Calculated properties

Compound	Symmetry	System	measured	Method	Remark	Result
YPd2O4	I41/a	-	-	r²SCAN	without LO-TO splitting	top zone-centre optical mode 604 1/cm
Zn2SbTi3O8	R-3m	(10-10) biaxial strain, ε = +1%	-	MACE-MPA-0 (machine-learned potential)	-	average volume per atom 12.1 Å3/atom
Y3Zn2In4	C2/m	-	-	r²SCAN	-	imaginary part of the interband dielectric function at 0.5 eV 45; imaginary part of the interband dielectric function at 0.75 eV 25; imaginary part of the interband dielectric function at 1 eV 20; imaginary part of the interband dielectric function at 1.25 eV 21; imaginary part of the interband dielectric function at 1.5 eV 22; imaginary part of the interband dielectric function at 2 eV 18
GeSi5	Imm2	uniaxial strain ε = -2.25% along [010]	-	r²SCAN	-	lowest zone-center optical phonon frequency (negative if imaginary) 122.6 1/cm; direction-averaged lattice contribution to the thermal conductivity at 300 K 65.27 W m-1 K-1; lattice thermal conductivity (κxx + κyy + κzz)/3 at 300 K with one isotope per element 72.29 W m-1 K-1
AgScSnSe3	Pnma	-	-	r²SCAN with spin–orbit coupling	-	spin-orbit-induced spin splitting in the valence band 0.00 meV; k-linear spin-splitting coefficient of the valence band 0.00 eV Å; conduction band spin-splitting energy 0.00 meV; coefficient α of the linear-in-k spin splitting in the conduction band 0.00 eV Å
C16H12N2O4S	P-1	-	-	r²SCAN+rVV10	-	ΔE_hull 248 meV atom⁻¹; cohesion energy 5.21 eV/atom; D_calc 1.62 g/cc
Ta2In	I4/mmm	-	-	r²SCAN+rVV10	-	calculated band gap Eg 0.00 eV
GaIn3N3As	P3m1	-	-	PET-OMAD-S (machine-learned potential)	-	lowest zone-center optical phonon frequency (negative if imaginary) 34.58 1/cm
ZrTi5Co4	P4/mmm	-	-	r²SCAN	-	Ti–Co nearest-neighbor distance 2.59 angstrom; dNN(Zr–Zr) 3.01 angstrom
SmPtP	P-6m2	-	-	r²SCAN	-	resistivity at 300 K with current parallel to a 39 μΩ cm; c-axis resistivity at 300 K 31 μΩ cm
CoMnWO6	P-31c	temp. 600 K	-	r²SCAN+U	-	frequency ω at which the normalized cumulative κL reaches 50% 59 1/cm; frequency ω at which the normalized cumulative κL reaches 90% 247 1/cm
TiPd4Zn2Ga	P4/mmm	-	-	r²SCAN	-	imaginary part of the interband dielectric function at 3 eV 15; imaginary part of the interband dielectric function at 5 eV 8.0
K3CaCr2O8H	C2/m	-	-	r²SCAN+U	-	mh at 5° to [100] 15 m_e; hole mass 5° off the ab-plane normal 32 m_e; hole effective mass along the b axis 33 m_e
triclinic Na4P4O12·4H2O	-	-	-	r²SCAN	-	C11 43.6 GPa; C12 22.6 GPa; C13 18.8 GPa; C22 61.8 GPa; C23 20.5 GPa; C33 51.3 GPa
Pb6Se5Te	P-3m1	-	-	rMS-RPBEl	doubtful	effective mass of electrons 0.14 m_e
Mg5ZnS2Te4	Cm	-	-	HISS	-	bulk modulus K 46 GPa
LiNdTi2O6	Pmc21	-	-	r²SCAN	-	hydrostatic bulk modulus 138 GPa
NbSe4	P-1	-	-	r²SCAN+rVV10	-	D_calc 5.48 g/cc; ΔE vs. competing phases 33 meV atom⁻¹; cohesion energy 4.13 eV/atom
CaCu4Al2	I4/mmm	-	-	r²SCAN	-	wavelength of the reflectance dip 530 nm; R_min at the reflectivity dip 49 %
kröhnkite-type Na2Mn(SO4)2·2H2O	-	-	-	r²SCAN+U	-	largest phonon frequency in the Brillouin zone 3408 1/cm; highest LO phonon frequency at Γ 3408 1/cm; arithmetic mean of the phonon frequencies 710 1/cm; first-moment Debye temperature 1361 K; largest phonon band gap 1599 1/cm; zero-point energy 132.0 meV atom⁻¹
a-Ta20.9Al4.9Zr4.9O69.3	-	-	-	r²SCAN+rVV10	a learned potential made the glass	material density 6.98 g/cc
CaPtF6(01-12) [R-3]/InGaP2(100) [P-4m2] [zincblende (110)]	-	-	-	r²SCAN+rVV10	-	ideal work of separation 0.550 J/m2; shortest film–substrate distance 2.29 angstrom; interface dipole potential -0.00477 eV
InSnSbS	R3m	-	-	HSE	-	calculated smallest direct band-gap energy Eg,dir 0.96 eV; calculated SOC-corrected band gap 0.28 eV; calculated SOC-corrected minimum direct gap 0.73 eV
C22H18Cu4I4N4S2	P-1	-	-	r²SCAN+rVV10	-	K/G 1.91; longitudinal wave velocity 2.81 km s⁻¹; transverse sound velocity 1.56 km s⁻¹; Debye sound velocity vD 1.74 km s⁻¹; ΘD 221 K; κ_min 0.60 W m-1 K-1
MgCd7O8	P3m1	interstitial H	-	r²SCAN with HSE06 band edges	-	E(+/0) - E_VBM 1.44 eV; E_CBM - E(+/0) 0.02 eV
HoMn12	I-4m2	-	-	r²SCAN	-	ħω_p 1.23 eV; root-mean-square Fermi velocity 1.74 ×10⁵ m/s; ρλ 60.6 ×10⁻¹⁶ Ω m²; min. plasma freq. 0.80 eV; ħω_p (max) 1.80 eV; best-axis ρλ 28.6 ×10⁻¹⁶ Ω m²
SeO2	P42/mbc	-	density = 4.16 g/cm³ (selenolite, calculated from X-ray cell)	r²SCAN+rVV10	-	D_calc 4.24 g/cc; ΔE vs. competing phases -197 meV atom⁻¹; cohesion energy 3.55 eV/atom
Mg2Co3Si	R-3m	-	-	r²SCAN	-	main component Vzz of the EFG tensor at Mg -0.97 ×10²¹ V/m²; Mg-site field-gradient asymmetry parameter 0.00; absolute value of the nuclear quadrupole coupling constant of magnesium 4.68 MHz; maximum magnesium nuclear quadrupole resonance (NQR) frequency 1.40 MHz; main component Vzz of the EFG tensor at Co -1.20 ×10²¹ V/m²; Co-site field-gradient asymmetry parameter 0.45
CdS	P63mc	interstitial H atom (H_i)	-	r²SCAN+rVV10 with HSE06 band edges	-	E(+/−) - E_VBM 1.94 eV; E_CBM - E(+/−) 0.23 eV
KCoMn2Br8	P2/m	-	-	r²SCAN+U+rVV10	-	Co atomic magnetic moment μ(Co) -2.66 μ_B; Mn atomic magnetic moment μ(Mn) 4.36 μ_B
O1-NiO2	P-3m1	-1.6% uniaxial strain along [1-100]	-	vdW-DF2	doubtful: it relaxed to a cell whose proportions differ from the given one's by over 8%	lowest zone-center optical phonon frequency (negative if imaginary) 453.7 1/cm
Ag2HgGeS4	I-42m	p-type conduction	-	HSE06 with spin–orbit coupling	-	peak thermoelectric power factor per relaxation time at 300 K 20 ×10¹⁰ W/(m K² s); peak thermoelectric power factor per relaxation time at 600 K 50 ×10¹⁰ W/(m K² s); peak thermoelectric power factor per relaxation time at 900 K 67 ×10¹⁰ W/(m K² s)